{"formula": "MnS2", "sg": "Fd-3m", "xc": "MS-PBEl", "cell volume V (Z = 16) [Å³]": 897.6}
{"formula": "orthorhombic ZrRuPtZn", "sg": "Pmmm, No. 47", "xc": "SG4", "volume of the conventional unit cell [Å³]": 61.28, "number of atoms in the cell": 4}
{"formula": "monoclinic Sr4PbTe4Se", "sg": "Cm, No. 8", "xc": "DFT-r2SCAN", "unit cell volume [Å³]": 717.8, "number of formula units Z": 2}
{"formula": "cubic ScNi3H", "sg": "Pm-3m, No. 221", "xc": "DFT-r2SCAN", "cell volume (Z = 1) [Å³]": 51.25}
{"formula": "orthorhombic CsTmNiTe3", "sg": "Cmcm, No. 63", "xc": "DFT-PBE", "unit cell volume (24 atoms) [Å³]": 829.7, "volume per atom [Å³]": 34.57}
{"formula": "trigonal CaMg2S3", "sg": "P-3m1, No. 164", "xc": "DFT-PBEsol", "unit cell volume [Å³]": 113.8, "number of atoms in the cell": 6, "volume per atom [Å³]": 18.96}
{"formula": "orthorhombic V2PtSi2", "sg": "Immm, No. 71", "xc": "PET-OMat-S (machine-learned potential)", "cell volume [Å³]": 139.6, "number of atoms in the cell": 10, "volume per atom [Å³]": 13.96}
{"formula": "tetragonal VMnAl", "sg": "I4mm, No. 107", "xc": "optB88-vdW", "unit cell volume [Å³]": 76.61, "number of formula units Z": 2, "volume per atom [Å³]": 12.77}
{"formula": "w-BAs", "xc": "BEEF-vdW", "unit-cell volume (4 atoms) [Å³]": 56.16}
{"formula": "cubic TiCu3S4", "sg": "P-43m, No. 215", "xc": "DFT-PBEsol", "unit cell volume (Z = 1) [Å³]": 154.8}
{"formula": "As2SeS2", "sg": "P21/c", "xc": "r2SCAN+rVV10", "volume of the conventional unit cell [Å³]": 482.2, "number of formula units Z": 4}
{"formula": "hexagonal Ba2CuAu", "sg": "P6_3/mmc, No. 194", "xc": "vdW-DF3-opt2", "volume of the conventional unit cell [Å³]": 292.0, "number of formula units Z": 2}
{"formula": "Sb3AlP4", "sg": "P-4m2", "xc": "PET-OMAD-S (machine-learned potential)", "volume of the conventional unit cell [Å³]": 202.1, "number of atoms in the cell": 8, "volume per atom [Å³]": 25.27}
{"formula": "orthorhombic Ba6Pd2Pt", "sg": "Pnnm, No. 58", "xc": "DFT-r2SCAN", "volume of the conventional unit cell [Å³]": 808.0, "number of atoms in the cell": 18}
{"formula": "SrLaAg2Ga2", "sg": "P-3m1", "xc": "vdW-DF-C09", "remark": "doubtful: it relaxed to a cell whose proportions differ from the given one's by over 8%", "unit cell volume (6 atoms) [Å³]": 144.7}
{"formula": "tetragonal MgCu4P2", "sg": "P4_2/mnm, No. 136", "xc": "DFT-HSE06", "volume of the conventional unit cell (14 atoms) [Å³]": 194.8, "volume per atom [Å³]": 13.92}
{"formula": "orthorhombic Na2PdAuIn4", "sg": "Amm2, No. 38", "xc": "DFT-r2SCAN", "unit cell volume (Z = 2) [Å³]": 361.3}
{"formula": "tetragonal CsRbTeCl4Br2", "sg": "I-4m2, No. 119", "xc": "r2SCAN+SOC", "volume of the conventional unit cell [Å³]": 602.2, "number of atoms in the cell": 18, "volume per atom [Å³]": 33.46}
{"formula": "tetragonal ordered Mg0.2Cd0.8S", "sg": "I-4, No. 82", "xc": "r2SCAN+rVV10", "unit cell volume (20 atoms) [Å³]": 488.8, "volume per atom [Å³]": 24.44}
{"formula": "trigonal Ir3Si2", "sg": "P-3m1, No. 164", "xc": "DFT (LDA)", "unit cell volume (Z = 1) [Å³]": 69.73}
{"formula": "monoclinic Cu2Al2S3Te", "sg": "C2, No. 5", "xc": "DFT (LDA)", "volume of the unit cell [Å³]": 311.4, "number of formula units Z": 2, "volume per atom [Å³]": 19.46}
{"formula": "cubic MgCd7Si4", "sg": "P-43m, No. 215", "xc": "MS-PBEl", "volume of the unit cell [Å³]": 263.1, "number of formula units Z": 1, "volume per atom [Å³]": 21.93}
{"formula": "rhombohedral CdAl4Sb4S", "sg": "R3m, No. 160", "xc": "SevenNet-0 (machine-learned potential)", "volume of the conventional unit cell (hexagonal axes) [Å³]": 883.1, "number of atoms in the cell": 30}
{"formula": "rhombohedral Rb5CuBi2", "sg": "R-3m, No. 166", "xc": "DFT-r2SCAN", "unit cell volume (hexagonal axes, Z = 3) [Å³]": 1009}
{"formula": "cubic LaEuIr4", "sg": "F-43m, No. 216", "xc": "DFT-r2SCAN", "cell volume [Å³]": 450.5, "number of formula units Z": 4}
{"formula": "pyrochlore Cd2Os2O7", "xc": "DFT-r2SCAN", "unit-cell volume [Å³]": 1060, "number of formula units Z": 8}
{"formula": "hexagonal AgAu3Sc4O8", "sg": "P6_3/mmc, No. 194", "xc": "DFT-HSE06", "cell volume [Å³]": 442.6, "number of formula units Z": 2, "volume per atom [Å³]": 13.83}
{"formula": "tetragonal Sr10MnRu4O20", "sg": "I4/mmm, No. 139", "xc": "r2SCAN+U", "cell volume V [Å³]": 949.9, "number of formula units Z": 2}
{"formula": "triclinic FeGeSi30", "sg": "P1, No. 1", "xc": "DFT-r2SCAN", "unit-cell volume [Å³]": 641.3, "number of atoms in the cell": 32}
{"formula": "orthorhombic perovskite NaSbO3", "xc": "PET-OMat-S (machine-learned potential)", "unit cell volume [Å³]": 236.0, "number of atoms in the cell": 20}
{"formula": "trigonal ordered Hg0.25Zn0.75S", "sg": "P3m1, No. 156", "xc": "DFT-PBEsol", "volume of the conventional unit cell [Å³]": 164.9, "number of atoms in the cell": 8}
{"formula": "orthorhombic Nd3Ir", "sg": "Pnma, No. 62", "xc": "DFT-r2SCAN", "cell volume [Å³]": 477.4, "number of atoms in the cell": 16}